With r2SCAN meta-GGA, we obtain for orthorhombic LaRhGe₂ (Cmcm, #63) a conventional cell volume (Z = 4) of 331.2 Å³.

With PBE+D4, we obtain for zabuyelite (Li2CO3) (C2/c) a conventional cell volume of 240.7 Å³, a number of formula units Z of 4 and a volume per atom of 10.03 Å³.

With r2SCAN+rVV10, we obtain for ZrBrCl (P-3m1) a conventional cell volume (Z = 4) of 277.9 Å³.

With rSCAN, we obtain for cubic Cs₂S (Fm3̄m, #225) a conventional cell volume (Z = 4) of 543.6 Å³.